DFT results

At the r2SCAN+rVV10 with HSE06 band edges level, TiAl(101) on top of SrPo(100) (remark: this method failed a lab check: a barrier's change between two metals on one substrate) shows an n-type barrier height of 0.68 eV.

According to r2SCAN with HSE06 band edges, a missing oxygen atom (VO) in CuNbO3 (space group P21/c) (Wyckoff 4e, fractional coordinates (0.25, 0.62, 0.01), defect formation energy minimized over allowed chemical potentials) (remark: further charges may be stable) has a formation energy E_f of the defect with charge +1 for a Fermi level at the top of the valence band of 2.00 eV and a formation energy E_f of the defect with charge 0 for a Fermi level at the top of the valence band of 3.09 eV.

At the r2SCAN with spin–orbit coupling level, NdAuGe (space group P63mc) (remark: The undoped crystal's own electrons and holes change the coefficient by 10 μV/K or more up to 10²⁰ per cm³ at 300 K, up to 10²¹ at 600 K and up to 10²¹ at 900 K, and the second set's often at heavier doping and lower temperature too. Those values, of which some even have their sign reversed, hang on the overlap, and on giving electrons and holes the same relaxation time. r2SCAN can close a real gap) shows an intrinsic Seebeck coefficient at room temperature with DOS scattering of 50 μV K⁻¹, an intrinsic Seebeck coefficient at 600 K with DOS scattering of 94 μV K⁻¹ and an intrinsic Seebeck coefficient at 900 K with DOS scattering of 84 μV K⁻¹.

At the r2SCAN+U level, Ba2CuZnMn2F14 (space group C2/c) shows an electron occupation of the 5p subshell per barium atom of 6.0, an occupied Ba 5p band center relative to the valence band maximum of -10.40 eV, an electron occupation of the 3d subshell per copper atom of 9.1, an occupied Cu 3d band center relative to the valence band maximum of -3.31 eV, an electron occupation of the 3d subshell per zinc atom of 10 and an occupied Zn 3d band center relative to the valence band maximum of -4.67 eV.

At the r2SCAN+rVV10 shifted to the HSE06 gap level, C6H4BaN2O5 (space group P-1) shows a long-wavelength refractive index of 1.76, an optical dielectric constant of 3.10, a refractive index at a wavelength of 589 nm of 1.80, a long-wavelength Δn of 0.266, a birefringence Δn at 589 nm of 0.293 and an Abbe's number of 26.

At the Boltzmann equation in r2SCAN+U level, Zn3Ni3(AsO4)4 (space group P21/c) shows a wave-like tunneling fraction of the lattice thermal conductivity at room temperature from the Boltzmann transport equation with r2SCAN+U of 28.36 % and an average frequency-normalised phonon broadening at room temperature from r2SCAN+U Boltzmann transport calculations of 3.38 %.

According to r2SCAN+rVV10, RbNaBeI4 (space group P21/m) has an absolute value of the nuclear quadrupole coupling constant of sodium of 1.03 MHz, a highest nuclear quadrupole resonance frequency of sodium of 0.549 MHz, an EFG Vzz (Be) of 0.046 ×10²¹ V/m², an electric field gradient asymmetry η at the beryllium nucleus of 0.94, an absolute value of the nuclear quadrupole coupling constant of beryllium of 0.059 MHz and a highest nuclear quadrupole resonance frequency of beryllium of 0.034 MHz.

At the GGA-PBEsol level, ScPt2Zn (space group I-4m2) (remark: without LO-TO splitting) shows a highest phonon wavenumber at q = 0 (without LO–TO splitting) of 254 1/cm.

According to r²SCAN, CsH3F4 (space group R-3c) has a hole effective mass in the ab plane of 27 m_e and a hole eff. mass (c direction) of 4.0 m_e.

According to r²SCAN, ThOsSi3 (space group I4mm) has an incompressibility of 141 GPa.

At the r²SCAN level, La2Pd4Sn3Bi (space group P-4m2) shows an avg. Bader vol. (La) of 24.0 Å³, an avg. Bader vol. (Pd) of 22.7 Å³, an avg. Bader vol. (Sn) of 23.0 Å³ and an avg. Bader vol. (Bi) of 26.1 Å³.

At the r2SCAN with spin–orbit coupling level, electrons in Y3ScO6 (space group Ia-3) shows a thermopower at 900 K for a doping level of 1e+18 cm⁻³ of -596 μV K⁻¹, a thermopower at 900 K for a doping level of 1e+19 cm⁻³ of -398 μV K⁻¹, a thermopower at 900 K for a doping level of 1e+20 cm⁻³ of -209 μV K⁻¹ and a thermopower at 900 K for a doping level of 1e+21 cm⁻³ of -59 μV K⁻¹.

At the r²SCAN level, substitutional P on the Si site at the ZrSi2(010)/Si(001) interface (incorporated dose: 1.69x10^14 at/cm2) (remark: the contact is strongly strained; an idealized interface; this method failed its lab check) shows a dopant segregation energy (interface minus Si bulk) of -0.63 eV, an energy to transfer the dopant from the ZrSi2 interior to the interface of 0.03 eV and a solute partitioning energy from silicon into ZrSi2 of -0.66 eV.

According to r²SCAN, Ag15AuHg3In5 (space group P-3m1) has a cell volume per atom of 18.9 Å^3/atom.

At the r²SCAN level, Sc5Ag (space group P4/mmm) shows an avg. Bader vol. (Sc) of 20.9 Å³ and an avg. Bader vol. (Ag) of 30.6 Å³.

At the PET-MAD-S 1.6 (machine-learned potential) level, Pb2CdSnSe4 (space group Cmmm) shows a GH of 23.79 GPa, a polycrystalline Young's modulus (Hill) of 61.79 GPa, a Poisson's ratio from the Hill-averaged bulk and shear moduli of 0.299, a longitudinal wave velocity of the polycrystalline aggregate of 3.377 km s⁻¹, an aggregate shear-wave velocity VS of 1.810 km s⁻¹ and a Debye temperature (elastic) of 199.4 K.